Calculated properties

crystal  symmetry  functional  result
SrAu2ZnSi  I-4m2  DFT-r2SCAN  free-carrier plasma energy without interband screening 4.86 eV; smallest eigenvalue of the unscreened plasma frequency tensor 3.84 eV; energy of the lowest plasmon mode 12.24 eV; −ε′/ε″ (633 nm) 0.12; solar absorptance of an opaque sample 38 %; visible light transmittance of a 10 nm film 18 %
Ni3Pt2Ga2  C2/m  DFT-r2SCAN  average volume per atom 13.0 Å3/atom